compound  symmetry  functional  result
Fe3O2(BO3)  P2/m  r2SCAN+U  cell volume V (18 atoms) 180.4 Å³
CrZnO4  Cmcm, #63  r2SCAN  conventional cell volume (24 atoms) 286.1 Å³